{"formula": "Ca2Co3O8", "sg": "P-1", "case": "(01-1) surface, ending in O over O and CaCo", "xc": "r²SCAN+U", "depth of empty surface states below the conduction band minimum [eV]": 0.28, "half the trace of the surface stress tensor (tensile positive) [N/m]": 1.3}